DFT results

According to r2SCAN+rVV10 with HSE06 band edges, I4/m Ga2Te5(101) on Fd-3m Si(110), fit 2 has an Ev(Ga2Te5) - Ev(Si) of -0.322 eV and an Ec(Ga2Te5) - Ec(Si) of 0.0571 eV.
According to r2SCAN+rVV10 with dielectric-dependent hybrid r2SCAN band edges, GaP (110) [F-43m] on top of Ga2AsP (100) [P-4m2] [zincblende (110)], lattice match 3 (remark: this method missed its lab check) has an Ev(GaP) - Ev(Ga2AsP) of -0.33 eV and an Ec(GaP) - Ec(Ga2AsP) of 0.13 eV.
At the r2SCAN+rVV10 with HSE06 band edges level, Ge (111) [Fd-3m] on top of CaSb2O6 (10-11) [P-31m] shows an Ev(Ge) - Ev(CaSb2O6) of 4.01 eV and an Ec(Ge) - Ec(CaSb2O6) of -0.12 eV.
At the r2SCAN+rVV10 with HSE06 band edges level, GaP (110) [F-43m] on top of CuGaS2 (110) [I-42d] shows an Ev(GaP) - Ev(CuGaS2) of 0.27 eV.
According to r2SCAN+rVV10 with HSE06 band edges, Pnma Ca3AsN(110) on P63/mmc MoSe2(0001) has an Ev(Ca3AsN) - Ev(MoSe2) of 1.03 eV and an Ec(Ca3AsN) - Ec(MoSe2) of 1.26 eV.
According to r2SCAN+rVV10 with HSE06 band edges, ScNiBi (110) [F-43m] on top of GaP (110) [F-43m] has an Ev(ScNiBi) - Ev(GaP) of 1.11 eV and an Ec(ScNiBi) - Ec(GaP) of -0.903 eV.
According to r2SCAN+rVV10 with HSE06 band edges, YPO4 (100) [I41/amd] on top of SrGd2O4 (100) [Pnma] (remark: 4f levels left out) has an Ev(YPO4) - Ev(SrGd2O4) of -1.75 eV and an Ec(YPO4) - Ec(SrGd2O4) of 1.04 eV.
According to r2SCAN+rVV10 with dielectric-dependent hybrid r2SCAN band edges, I-42d CuInS2(110) on P-4m2 Ga2AsP(112) [zincblende (110)], fit 2 (remark: not checked against measurements) has an Ev(CuInS2) - Ev(Ga2AsP) of -0.20 eV and an Ec(CuInS2) - Ec(Ga2AsP) of -0.89 eV.
According to r2SCAN+rVV10 with HSE06 band edges, R-3m NaErS2(0001) on Pmn21 AgCd2GaS4(010) (remark: 4f levels left out) has an Ev(NaErS2) - Ev(AgCd2GaS4) of -0.214 eV and an Ec(NaErS2) - Ec(AgCd2GaS4) of 0.699 eV.
Experimentally, the interface of AlP with Si has a valence band offset of 1.35 eV (Si's edge is the higher). According to r2SCAN+rVV10 with dielectric-dependent hybrid r2SCAN band edges, AlP (110) [F-43m] on top of Si (110) [Fd-3m] has an Ev(AlP) - Ev(Si) of -1.28 eV.
At the r2SCAN+rVV10 with HSE06 band edges level, HfO2 (100) [P42/nmc] on top of MgPdF6 (01-12) [R-3] shows an Ev(HfO2) - Ev(MgPdF6) of 2.54 eV and an Ec(HfO2) - Ec(MgPdF6) of 4.61 eV.
At the r2SCAN+rVV10 with HSE06 band edges level, HfO2 (100) [P42/nmc] on top of BP (110) [F-43m] shows an Ev(HfO2) - Ev(BP) of -2.58 eV and an Ec(HfO2) - Ec(BP) of 1.77 eV.
According to r2SCAN+rVV10 with HSE06 band edges, Au2O3 (100) [Fdd2] on top of CaF2 (111) [Fm-3m] has an Ev(Au2O3) - Ev(CaF2) of 2.74 eV and an Ec(Au2O3) - Ec(CaF2) of -4.25 eV.
At the r2SCAN+rVV10 with HSE06 band edges level, BN (110) [F-43m] on top of InTaO4 (110) [P2/c] shows an Ev(BN) - Ev(InTaO4) of 1.06 eV and an Ec(BN) - Ec(InTaO4) of 1.50 eV.
According to r2SCAN+rVV10 with HSE06 band edges, TlAlF4 (001) [P4/mmm] on top of B6As (10-11) [R-3m] has an Ev(TlAlF4) - Ev(B6As) of -0.75 eV and an Ec(TlAlF4) - Ec(B6As) of 1.13 eV.
According to r2SCAN+rVV10 with HSE06 band edges, MoSe2 (0001) [P63/mmc] on top of CdSe (0001)A [P63mc] has an Ev(MoSe2) - Ev(CdSe) of 0.116 eV and an Ec(MoSe2) - Ec(CdSe) of 0.0596 eV.